Calculated properties

[r²SCAN] AgP2 (space group P21/c): max(⟨me*⟩, ⟨mh*⟩) = 0.46 m_0
[r²SCAN] NaZnP (space group Pnma): max(⟨me*⟩, ⟨mh*⟩) = 0.77 m_0